Q: What does r²SCAN give for Ru-99 Moessbauer spectrometry of SrTaRuAs2 (space group I-4m2, No. 119)?
A: The Ru isomer shift δ (vs. Ru metal) is -0.50 mm/s, the Ru quadrupole coupling constant is 0.78 mm/s, the Vzz at the Ru nucleus is 10.1 ×10²¹ V/m² and the ruthenium electric field gradient (EFG) asymmetry parameter is 0.00.

Q: What does r²SCAN give for Ru-99 Moessbauer spectrometry of V2Co3Ru (space group Cmmm, No. 65)?
A: The Ru isomer shift δ (vs. Ru metal) is 0.14 mm/s, the Ru quadrupole coupling constant is 0.07 mm/s, the Vzz at the Ru nucleus is 0.88 ×10²¹ V/m² and the ruthenium electric field gradient (EFG) asymmetry parameter is 0.57.

Q: What does r²SCAN give for Ru-99 Moessbauer spectrometry of VRuRh4 (space group Cmmm, No. 65)?
A: The Ru isomer shift δ (vs. Ru metal) is 0.04 mm/s, the Ru quadrupole coupling constant is -0.23 mm/s, the Vzz at the Ru nucleus is -2.96 ×10²¹ V/m² and the ruthenium electric field gradient (EFG) asymmetry parameter is 0.28.

Task: estimate the r²SCAN result for the 99Ru Mössbauer spectrum of RuRhIn2 (space group Fm-3m).
Answer: Ru isomer shift δ (vs. Ru metal) -0.82 mm/s and Ru quadrupole coupling constant 0.00 mm/s